Simulation summary

hexagonal Ba(OH)I (barium hydroxide iodide) (P63mc, hexagonal)
functional: HSE06+D3
highest vibration at Γ, without the longitudinal shift, in HSE06: 3775 cm⁻¹
share of the strongest infrared line in the strength of all, in HSE06: 40 %
strength of the strongest infrared line in HSE06: 446 km/mol per formula unit
strength per volume of all the infrared lines in HSE06: 11.19 km/mol per Å³